Calculated properties

trigonal AlFe₈Nb₃ (P3m1) by DFT (r2SCAN) -> Vzz(Al) 0.04 ×10²¹ V/m²
trigonal Cl₆KLiZr (P3̄1c) by r²SCAN+rVV10 -> Vzz(K) -0.58 ×10²¹ V/m², asymmetry parameter η of the K EFG tensor 0.00, absolute value of eQV_zz/h at the potassium nucleus 0.846 MHz, highest nuclear quadrupole resonance frequency of potassium 0.423 MHz, Vzz(Li) -0.007 ×10²¹ V/m², asymmetry parameter η of the Li EFG tensor 0.00
CaYMg2 (P4/mmm) by DFT (r2SCAN) -> Vzz(Mg) 0.60 ×10²¹ V/m², asymmetry parameter η of the Mg EFG tensor 0.95, absolute value of eQV_zz/h at the magnesium nucleus 2.87 MHz, highest nuclear quadrupole resonance frequency of magnesium 0.764 MHz
triclinic C₁₉H₁₂O₂S (P1̄) by r²SCAN+rVV10 -> Vzz(S) 16.0 ×10²¹ V/m², asymmetry parameter η of the S EFG tensor 0.59, absolute value of eQV_zz/h at the sulfur nucleus 26.9 MHz, highest nuclear quadrupole resonance frequency of sulfur 14.2 MHz
monoclinic CoPtRh (C2/m) by DFT (r2SCAN) -> Vzz(Rh) 1.13 ×10²¹ V/m²
rhombohedral Cu₂K₂O₆Os (R3̄m) by r²SCAN+U -> Vzz(K) 0.22 ×10²¹ V/m², asymmetry parameter η of the K EFG tensor 0.00, absolute value of eQV_zz/h at the potassium nucleus 0.324 MHz, highest nuclear quadrupole resonance frequency of potassium 0.162 MHz, Vzz(Cu) 10.9 ×10²¹ V/m², asymmetry parameter η of the Cu EFG tensor 0.00
monoclinic As₂Sc₄SeTe (P2/m) by DFT (r2SCAN) -> Vzz(Te) 1.90 ×10²¹ V/m², asymmetry parameter η of the Te EFG tensor 0.53, Vzz(Se) 1.84 ×10²¹ V/m², asymmetry parameter η of the Se EFG tensor 0.63
Ag5Al (P2/m) by DFT (r2SCAN) -> Vzz(Al) -0.51 ×10²¹ V/m², asymmetry parameter η of the Al EFG tensor 0.65, absolute value of eQV_zz/h at the aluminum nucleus 1.80 MHz, highest nuclear quadrupole resonance frequency of aluminum 0.506 MHz
rhombohedral AmKPo₂ (R3̄m) by r²SCAN+rVV10 -> Vzz(K) -0.69 ×10²¹ V/m², asymmetry parameter η of the K EFG tensor 0.00, absolute value of eQV_zz/h at the potassium nucleus 1.00 MHz, highest nuclear quadrupole resonance frequency of potassium 0.500 MHz, Vzz(Po) 2.51 ×10²¹ V/m², asymmetry parameter η of the Po EFG tensor 0.00
rhombohedral BBrCa₂N₂ (R3̄m) by DFT (r2SCAN) -> Vzz(Ca) 4.64 ×10²¹ V/m², asymmetry parameter η of the Ca EFG tensor 0.00, absolute value of eQV_zz/h at the calcium nucleus 4.58 MHz, highest nuclear quadrupole resonance frequency of calcium 0.981 MHz, Vzz(B) -3.63 ×10²¹ V/m², asymmetry parameter η of the B EFG tensor 0.00
orthorhombic InPRb₂ (Amm2) by r²SCAN+rVV10 -> Vzz(In) 31.5 ×10²¹ V/m², asymmetry parameter η of the In EFG tensor 0.30, absolute value of eQV_zz/h at the indium nucleus 589 MHz, highest nuclear quadrupole resonance frequency of indium 97.4 MHz, Vzz(P) -1.73 ×10²¹ V/m², asymmetry parameter η of the P EFG tensor 0.25
monoclinic Ac₂CeRb₃Te₆ (C2/m) by r²SCAN+rVV10 -> Vzz(Ac) 5.72 ×10²¹ V/m², asymmetry parameter η of the Ac EFG tensor 0.01